Task: estimate the PET-MAD-S 1.6+D3(BJ) (machine-learned potential) result for a two-dimensional crystal of TeAsCl (space group P3m1, #156) (1 layer).
Answer: cleavage energy 0.40 J/m2

Task: estimate the r2SCAN meta-GGA result for CaPd2Zn9 (space group I41/amd).
Answer: unscreened plasma energy of free electrons 4.18 eV, least unscreened plasma energy over polarisations 4.09 eV, lowest plasmon 11.69 eV, plasmonic quality −ε1/ε2 at 633 nm 0.91, sunlight absorbed by an opaque piece 26 % and daylight through a 10 nm film 28 %

Q: What does r2SCAN meta-GGA give for PdAgZn3 intermetallic (space group P2_1/m, #11)?
A: The wavelength (dip in reflectance) is 410 nm and the reflectance (dip in reflectance) is 42 %.

Q: What does r2SCAN with HSE06 band edges give for V_O in kyanite (Al2SiO5) (site 2i at 0.44 0.72 0.94) (remark: further charges may be stable)?
A: The zero phonon line (electron capture at charge +1) is 4.40 eV, the relaxation energy (electron capture at charge +1) is 1.87 eV, the mean phonon energy (electron capture at charge +1) is 75 meV, the lower bound on the Huang Rhys factor (electron capture at charge +1) is 24.8 and the emission peak if radiative (electron capture at charge +1) is 2.53 eV.

Q: What does r2SCAN meta-GGA give for AgScSeS (space group Cm, #8)?
A: The mean on site force constant (Ag) is 31 N/m, the mean on site force constant (Sc) is 113 N/m, the mean on site force constant (Se) is 104 N/m and the mean on site force constant (S) is 104 N/m.

Q: What does HSE06 hybrid DFT give for V_S× (site 4 of 5) in Pb4Cd3S5Te2 (space group P1, #1) (28-atom cell, from the pure elements) (remark: doubtful: it includes the strain energy of another functional's geometry)?
A: The formation energy is 2.06 eV.

Q: What does DFT (PBEsol) give for BeZnGeSiAs4 (space group I-4)?
A: The calculated band gap is 0.59 eV.

Task: estimate the r2SCAN+U result for the titanium tantalum oxide TiTa2O6 (space group P4_2/mnm, #136).
Answer: bulk modulus 199 GPa

Task: estimate the r2SCAN meta-GGA result for Sb_Si-V_Si in zincblende SiGe (an ordered alloy) (remark: Sb_Si–v_Si(-1) can rearrange into a lower defect; Sb_Si–v_Si can rearrange into a lower defect).
Answer: binding energy (positive if they attract) (Sb_Si(+1) + v_Si(-2) → Sb_Si–v_Si(-1)) 0.83 eV

Task: estimate the r2SCAN meta-GGA result for the silver gallium aluminum oxide Ag2GaAlO4 (space group C2/m, #12) (temperature: 300).
Answer: lattice thermal conductivity in its best direction at 300 K by the Boltzmann equation in r2SCAN 31.81 W/(m K), mean lattice thermal conductivity with one isotope of each element at 300 K by the Boltzmann equation in r2SCAN 24.50 W/(m K), share of the heat-carrying phonons' scattering that is by four-phonon collisions at 300 K by the Boltzmann equation in r2SCAN 16.6 %, free path beyond which half of the heat is carried at 300 K by the Boltzmann equation in r2SCAN 56.4 nm, lattice thermal conductivity along a at 300 K by the Boltzmann equation in r2SCAN 31.11 W/(m K) and lattice thermal conductivity along b at 300 K by the Boltzmann equation in r2SCAN 23.19 W/(m K)

Q: What does r2SCAN+rVV10 give for C14H11FN2OS (space group P-1, #2)?
A: The mean Bader basin volume (C) is 10.3 Å³, the mean Bader basin volume (H) is 5.9 Å³, the mean Bader basin volume (O) is 17.6 Å³, the mean Bader basin volume (N) is 13.1 Å³, the mean Bader basin volume (S) is 30.7 Å³ and the mean Bader basin volume (F) is 16.2 Å³.

Q: What does r2SCAN meta-GGA give for Hf2RhGa3 intermetallic (space group Cm, #8)?
A: The interband ε2 (3 eV) is 16 and the interband ε2 (5 eV) is 12.

Q: What does HSE06 hybrid DFT give for chalcopyrite AgFeSe2 (space group I-42d, #122)?
A: The calculated least direct gap is 1.82 eV.

Q: What does r2SCAN meta-GGA give for Mn2Pd3Pt7 (space group Fmmm)?
A: The electrons per atom (filled shells, Mn 3d) is 5.4, the band centre from the Fermi level (filled shells, Mn 3d) is -3.01 eV, the electrons per atom (filled shells, Pd 4d) is 9.3, the band centre from the Fermi level (filled shells, Pd 4d) is -2.92 eV, the electrons per atom (filled shells, Pt 5d) is 9.0 and the band centre from the Fermi level (filled shells, Pt 5d) is -3.23 eV.

Q: What does r2SCAN meta-GGA give for Ni2CuAl intermetallic (space group P4/mmm, #123)?
A: The states at the Fermi level per eV per atom of its element (Ni 3d) is 0.26, the states at the Fermi level per eV per atom of its element (Cu 3d) is 0.064 and the states at the Fermi level per eV per atom of its element (Al 3p) is 0.16.

Task: estimate the HSE06 + SOC result for valence-band holes in Y2Si2O7 (space group Pnma, #62).
Answer: Seebeck coefficient at 900 K (doping 1e+18 per cm³) 780 μV/K, Seebeck coefficient at 900 K (doping 1e+19 per cm³) 582 μV/K, Seebeck coefficient at 900 K (doping 1e+20 per cm³) 383 μV/K and Seebeck coefficient at 900 K (doping 1e+21 per cm³) 183 μV/K